Calculated properties

When CoSi [P2₁/c] is calculated with PBEsol, the DOS near EF (about ±0.2 eV) is 0.164 states/eV per atom.
We ran PBEsol on Mg3Cd3Se4Te2 [P3m1] and found that its elastic stiffness coefficient c13 is 31.26 GPa, its elastic stiffness coefficient c33 is 72.08 GPa, its elastic stiffness coefficient c44 is 11.91 GPa, its polycrystalline Poisson's ratio ν (Hill average) is 0.358, its vL (polycrystal) is 3.717 km s⁻¹ and its transverse sound velocity vt of the polycrystalline aggregate is 1.747 km s⁻¹.
When Sc2TeSe2 [Immm] is calculated with a thermal average over PBEsol's bands (fitted to HSE06's, with spin-orbit coupling), the m*h,cond (HSE06 bands) is 0.255 m0.
We ran r²SCAN+rVV10 on the (103) surface of MgBeTe2 [I-42d] and found that its surface energy is 0.6 J/m^2.
We ran r²SCAN on Cu₃FeC₆N₆ [P3̄1m] (remark: doubtful: the run may have ended in a false, metastable or unconverged electronic or spin state) and found that its DOS near EF (about ±0.4 eV) is 0.367 states/eV per atom and its near-EF spin polarization is -69.62 %.
When 1T-PtS₂ is calculated with r²SCAN+rVV10, the bulk modulus K is 50 GPa.
When ZrCrSc₂S₆ [R3] is calculated with r²SCAN, the bulk modulus K is 83 GPa.
We ran vdW-DF2 on C₁₆H₄Br₄N₄ [P1̄] (+2.4% (100) biaxial strain) and found that its me* is 3.37 m0.
We ran r²SCAN+U on NbCoCa₂O₆ [P2₁/m] and found that its valence-band separation Ev1 − Ev2 within the VBM spin channel is 0.00 eV.
When Co₆CaAs₄ [P6̄m2] is calculated with r²SCAN, the electric field gradient Vzz at Ca is -1.39 ×10²¹ V/m², the electric field gradient asymmetry η at the calcium nucleus is 0.15, the absolute value of eQV_zz/h at the calcium nucleus is 1.38 MHz and the frequency of the uppermost Ca NQR line is 0.294 MHz.
When Ni₁₂Yb₂P₇ [P6̄] is calculated with HSE06, the formation energy is -0.7 eV per atom.
When chalcopyrite MgSiAs2 [I-42d] is calculated with r²SCAN with HSE06 band edges, the p-type limit of EF − EV is 0.02 eV and the n-type Fermi-level limit below the conduction band edge is 0.07 eV.
We ran r²SCAN on HgMg₃ [P6₃/mmc] and found that its DOS at EF with SOC is 0.25 per eV per atom.
When a P4₂/mnm nickel fluoride (101)/P6₃/mmc molybdenum disulfide (0001) stack is calculated with r²SCAN+rVV10 with HSE06 band edges, the valence-band edge of NiF₂ above that of MoS₂ is -2.56 eV and the conduction-band edge of NiF₂ above that of MoS₂ is 1.99 eV.
When GaCd₂AgTe₄ [I4̄2m] is calculated with PBEsol, the lowest ω_opt(Γ) (< 0 if imaginary) is 32.35 cm-1, the average κL at room temperature is 3.075 W m⁻¹ K⁻¹, the phonon thermal conductivity κph in the plane normal to c at room temperature is 3.083 W m⁻¹ K⁻¹, the c-axis lattice thermal conductivity at room temperature is 3.058 W m⁻¹ K⁻¹ and the mean κ_lat of the monoisotopic crystal at room temperature is 3.105 W m⁻¹ K⁻¹.
When WBa₂N₃ [P1̄] (T/K = 300) is calculated with r²SCAN, the frequency ω at which the normalized cumulative κL of 100 nm grains reaches 50% is 52 cm-1 and the frequency ω at which the normalized cumulative κL of 100 nm grains reaches 90% is 138 cm-1.
When the (102) surface of Y4Co3Ga16 [P4/mmm] (no spin) is calculated with r²SCAN, the surface energy is 1.3 J/m^2.
We ran Boltzmann equation in r²SCAN, with O's mass set to 48 on ZnO [F-43m] (temperature: 300, mass of: O, mass: 48.0) and found that its relative coherence contribution to the lattice thermal conductivity at room temperature (BTE, r2SCAN, one element's mass changed) is 0.62 %, its four-phonon contribution to the total scattering rate of heat-carrying phonons at room temperature with one element's mass modified (BTE, r2SCAN) is 13.2 %, its Λ50 at room temperature (phonon BTE, r2SCAN, mass of one element changed) is 50.9 nm, its BTE-calculated LTC along the a axis at room temperature using r2SCAN with one element assigned a different mass is 37.71 W m⁻¹ K⁻¹, its b-direction κph at room temperature from the Peierls–Boltzmann equation at the r²SCAN level, with one element assigned a different atomic mass is 37.71 W m⁻¹ K⁻¹ and its κph ∥ c (300 K, phonon BTE, DFT-r2SCAN, modified mass for one element) is 37.71 W m⁻¹ K⁻¹.
When monolayer MoSi₂N₄ supported on nickel(100) is calculated with r²SCAN+rVV10 with HSE06 band edges (remark: this method failed a lab check: a barrier's change between two contacts, against spectra), the n-SBH is 0.001 eV and the p-SBH is 2.376 eV.
When interstitial He (Heᵢ) diffusion in α-quartz SiO₂ [P3₂21] (q=0) is calculated with HSE06, the Em along [0 0 1] is 0.26 eV.
We ran r²SCAN on Pt2InSb [Pbcm] and found that its closest Pt–Sb contact distance is 2.71 angstrom and its closest Pt–In contact distance is 2.76 angstrom.
When ZnRu₂Nb [P4/mmm] is calculated with r²SCAN (remark: metallic, and in good metals electrons carry most of the heat), the ratio of bulk modulus to shear modulus is 2.34, the longitudinal acoustic velocity is 5.94 km s⁻¹, the S-wave velocity VS is 3.10 km s⁻¹, the average elastic wave velocity vm is 3.47 km s⁻¹, the Debye temperature θD is 423 K and the κ_min is 1.1 W m⁻¹ K⁻¹.
We ran r²SCAN+rVV10 on BiTl₂RbBr₆ [R3] and found that its electric field gradient Vzz at Rb is 3.27 ×10²¹ V/m², its electric field gradient asymmetry η at the rubidium nucleus is 0.00, its absolute value of eQV_zz/h at the rubidium nucleus is 10.6 MHz, its frequency of the uppermost Rb NQR line is 5.28 MHz, its electric field gradient Vzz at Bi is -0.081 ×10²¹ V/m² and its electric field gradient asymmetry η at the bismuth nucleus is 0.00.
We ran HSE06 on MnS6F2 [C2/m] and found that its calculated electronic band gap of a single layer is 2.80 eV.